formula & space group & case & theory & remark & result \\
\hline
ZrW$_{3}$Fe$_{8}$ & P3m1, trigonal & - & r²SCAN & - & mean Bader charge (Zr) 1.52 e; mean Bader charge (W) 0.07 e; mean Bader charge (Fe) -0.22 e \\
C6H3KN2O4 & Cc & electrons & r2SCAN + spin-orbit coupling & - & Seebeck coefficient at 300 K (doping 1e+18 per cm³) -630 μV/K; Seebeck coefficient at 300 K (doping 1e+19 per cm³) -432 μV/K; Seebeck coefficient at 300 K (doping 1e+20 per cm³) -239 μV/K; Seebeck coefficient at 300 K (doping 1e+21 per cm³) -81 μV/K \\
Ni3Sn & P63/mmc & at 2 GPa & GGA-PBEsol & - & density of states within about 0.2 eV of the Fermi level 0.577 states/eV per atom \\
Ti$_{6}$IrZn$_{5}$ & Cmmm, orthorhombic & - & r²SCAN & - & states at Fermi level with spin-orbit coupling 0.55 per eV per atom; cohesive energy with spin-orbit coupling 3.83 eV/atom \\
pharmacolite (CaHAsO$_{4}$·2H$_{2}$O) & - & - & r2SCAN+rVV10 and r2SCAN & - & electron Frohlich coupling 2.59; electron polaron binding 169 meV; electron polaron mass 0.88 m_e; hole Frohlich coupling 13.0; mean longitudinal polar phonon 63 meV \\
Ba$_{3}$TiS$_{5}$ & I4/mcm, tetragonal & - & r2SCAN + spin-orbit coupling & - & undoped conductivity over relaxation time (900 K) 0.00024 ×10¹⁸ per Ω m s \\
β-Al$_{1.5}$In$_{0.25}$Ga$_{0.25}$O$_{3}$/β-(Al$_{x}$Ga$_{1-x}$)$_{2}$O$_{3}$ (x = 0.625) heterojunction, strained to β-Al$_{1.25}$Ga$_{0.75}$O$_{3}$ ($\bar{2}$01) & - & - & a dielectric-dependent hybrid + spin-orbit coupling & - & electron barrier from the first layer into the second 0.102 eV; theoretical first layer's gap 6.403 eV; theoretical second layer's gap 6.704 eV \\
AsSe$_{2}$ & C2/m, monoclinic & - & HSE06 + spin-orbit coupling & - & undoped Seebeck coefficient (best conducting, 600 K) -71 μV/K; undoped Seebeck coefficient (best conducting, 900 K) -11 μV/K; undoped Seebeck coefficient (second, 600 K) -295 μV/K; undoped Seebeck coefficient (second, 900 K) -123 μV/K; undoped Seebeck coefficient (third, 600 K) -548 μV/K; undoped Seebeck coefficient (third, 900 K) -393 μV/K \\
ErCd3 & Cmcm & dilute Al solute & r²SCAN & it replaces Cd; with a chemical potential of -0.17 eV for the replaced atom & heat of solution from its element -0.14 eV \\
Ni6SiS2 & I4mm & - & MACE-MPA-0 (machine-learned potential) & - & volume 12 Å³ per atom \\
RbVOBr$_{3}$Cl & P1, triclinic & - & r²SCAN & - & formation energy -1.7 eV per atom \\
LiBSe2O8 & P-4 & (113) surface & r²SCAN & may be polar & surface energy 0.5 J/m² \\
beta-indium(II) selenide & P6$_{3}$/mmc, hexagonal & absolute temperature 600 K & r2SCAN+rVV10 & - & frequency below which heat is carried (50%) 38 cm-1; frequency below which heat is carried (90%) 73 cm-1 \\
AgInTeSe & Cc, monoclinic & - & r2SCAN + spin-orbit coupling & The undoped crystal's own electrons and holes change the coefficient by 10 μV/K or more up to 10¹⁸ per cm³ at 600 K and up to 10¹⁹ at 900 K, and the second set's often at heavier doping and lower temperature too. Those values, of which some even have their sign reversed, hang on the gap, and on giving electrons and holes the same relaxation time. r2SCAN usually makes a gap too narrow. HSE06 gives these bands a gap of 0.81 eV & undoped Seebeck coefficient (best conducting, 300 K) -381 μV/K; undoped Seebeck coefficient (best conducting, 600 K) -236 μV/K; undoped Seebeck coefficient (best conducting, 900 K) -163 μV/K; undoped Seebeck coefficient (second, 300 K) -532 μV/K; undoped Seebeck coefficient (second, 600 K) -270 μV/K; undoped Seebeck coefficient (second, 900 K) -186 μV/K \\
FeCl2F & Pnna & - & r2SCAN+U & - & Neel temperature 92 K; mean field temperature 185 K; Curie Weiss temperature -140 K; magnon bandwidth 23 meV; fastest magnon speed 6.6 km/s; slowest magnon speed 2.9 km/s \\
Na$_{2}$Fe$_{2}$OSe$_{2}$ & I4/mmm, tetragonal & absolute temperature 300 K & r²SCAN & - & median speed (heat carriers along the worst direction) 1.6 km/s; median lifetime (heat carriers along the worst direction) 9.9 ps \\
copper(II) orthophosphate & P2$_{1}$/c, monoclinic & - & r²SCAN & - & mean electron effective mass 18.00 electron masses \\
GaAl$_{3}$P$_{2}$NAs & Pm, monoclinic & - & r²SCAN & - & density 3.458 g/cm³; mean distance to the nearest neighbour 2.159 Å; lattice constant a 6.074 Å; lattice constant b 3.683 Å; lattice constant c 6.472 Å; β of the conventional cell 90.36 ° \\
BaSrPd$_{2}$Ga$_{2}$ & P$\bar{3}$m1, trigonal & Ba$_{\mathrm{i}}^{0}$ center, 24-atom supercell, referenced to the pure elements & HSE & doubtful: it includes the strain energy of another functional's geometry & formation energy 2.0 eV \\
SrB12H12 & P31c & - & r²SCAN & signs depend on the cell's orientation & Pockels coefficient (r33) -3.27 pm/V; Pockels coefficient (r51) 1.94 pm/V; Pockels coefficient (r13) 1.76 pm/V; Pockels coefficient (r11) -0.01 pm/V \\
LiInRh$_{4}$O$_{8}$ & F$\bar{4}$3m, cubic & - & r²SCAN & - & highest polar longitudinal frequency 630 cm-1 \\
Ca$_{5}$As$_{3}$F & I4/mcm, tetragonal & - & HSE06 + spin-orbit coupling & - & undoped Seebeck coefficient with scattering by density of states (900 K) -95 μV/K \\
1T-titanium disulphide & P$\bar{3}$m1, trigonal & shear strain of +1.12% between the [11$\bar{2}$0] and [1$\bar{1}$00] directions & vdW-DF-cx & without LO-TO splitting & highest zone-center phonon frequency 375 cm⁻¹ \\
CuAl$_{x}$Ga$_{1-x}$Se$_{2}$ (x = 0.625) & I$\bar{4}$2d, tetragonal & random substitutional alloy & HSE & - & theoretical band gap with spin-orbit coupling 1.84 eV; theoretical gap bowing 0.30 eV \\